{"compound": "LaMn₄Si₄Y₃", "space_group": "P4mm", "method": "DFT-r2SCAN", "cell volume V [Å³]": 240.7, "number of formula units Z": 1, "volume per atom [Å³]": 20.06}
{"compound": "Nb2WMoSe8", "space_group": "Pmm2", "method": "optB88-vdW", "conventional cell volume [Å³]": 268.1, "number of formula units Z": 1}
{"compound": "Co₆MoTi", "space_group": "P6̄m2", "method": "DFT-PBEsol", "unit cell volume [Å³]": 88.16, "number of formula units Z": 1}
{"compound": "O₂Si", "space_group": "P2₁", "method": "DFT (LDA)", "volume of the conventional unit cell (12 atoms) [Å³]": 154.0}
{"compound": "HfK₂Se₄Sn", "space_group": "P2/m", "method": "DFT-PBEsol", "volume of the unit cell [Å³]": 218.5, "number of atoms in the cell": 8}
{"compound": "CaCuNiP2", "space_group": "I-4m2", "method": "optB88-vdW", "cell volume V [Å³]": 150.2, "number of formula units Z": 2, "volume per atom [Å³]": 15.02}
{"compound": "AlAsO₄Sn", "space_group": "P2₁/c", "method": "r²SCAN+rVV10", "unit cell volume [Å³]": 445.2, "number of formula units Z": 4, "volume per atom [Å³]": 15.90}
{"compound": "Co₄HfSi₄Ti", "space_group": "Cmmm", "method": "RPBE", "unit cell volume [Å³]": 268.3, "number of atoms in the cell": 20}
{"compound": "Br₃CdRb", "space_group": "P6₃/mmc", "method": "rSCAN", "volume of the unit cell (10 atoms) [Å³]": 339.5}
{"compound": "Sc3BSn", "space_group": "Pm-3m", "method": "PET-OMat-S (machine-learned potential)", "volume of the conventional unit cell (5 atoms) [Å³]": 100.9, "volume per atom [Å³]": 20.19}
{"compound": "orthorhombic CaTiO3", "space_group": "Pnma", "method": "DFT-r2SCAN", "unit cell volume [Å³]": 224.3, "number of atoms in the cell": 20, "volume per atom [Å³]": 11.21}
{"compound": "In2BiS", "space_group": "R-3m", "method": "DFT (LDA)", "cell volume V (hexagonal axes) [Å³]": 301.3, "number of formula units Z": 3}
{"compound": "KPaS₄Y", "space_group": "Imma", "method": "r²SCAN+rVV10", "unit cell volume (28 atoms) [Å³]": 825.4}
{"compound": "RhV₇", "space_group": "Im3̄m", "method": "DFT (LDA)", "volume of the unit cell (16 atoms) [Å³]": 200.4}
{"compound": "RbGaF3", "space_group": "P-1", "method": "PET-MAD-S 1.6 (machine-learned potential)", "unit-cell volume (10 atoms) [Å³]": 189.6}
{"compound": "Ga2Ge2O7", "space_group": "C2/m", "method": "DFT-PBEsol", "cell volume [Å³]": 249.9, "number of atoms in the cell": 22, "volume per atom [Å³]": 11.36}
{"compound": "Ta2W4CN5", "space_group": "Cm", "method": "DFT-r2SCAN", "unit cell volume [Å³]": 251.5, "number of formula units Z": 2}
{"compound": "AlCoMn", "space_group": "P4/nmm", "method": "HSE12", "remark": "doubtful: it relaxed to a cell whose proportions differ from the given one's by over 8%", "conventional cell volume [Å³]": 88.82, "number of atoms in the cell": 6, "volume per atom [Å³]": 14.80}
{"compound": "MgTa₃", "space_group": "Pm3̄n", "method": "vdW-DF-C09", "cell volume [Å³]": 143.6, "number of formula units Z": 2}
{"compound": "SrCaTe2", "space_group": "R-3m", "method": "DFT-PBEsol", "volume of the conventional unit cell (hexagonal axes, 12 atoms) [Å³]": 402.3}
{"compound": "Ga₃PTe₃", "space_group": "Cc", "method": "DFT-r2SCAN", "conventional cell volume (Z = 4) [Å³]": 784.8, "volume per atom [Å³]": 28.03}
{"compound": "Bi₄La₂Pt₃Sr", "space_group": "I4̄2d", "method": "DFT-r2SCAN", "volume of the conventional unit cell (40 atoms) [Å³]": 1082}
{"compound": "MnNaO₆WY", "space_group": "P2₁", "method": "r²SCAN+U", "volume of the unit cell (20 atoms) [Å³]": 237.8, "volume per atom [Å³]": 11.89}
{"compound": "fluorite-type CoSi2", "space_group": "Fm-3m", "method": "DFT-r2SCAN", "volume of the unit cell (Z = 4) [Å³]": 150.4, "volume per atom [Å³]": 12.53}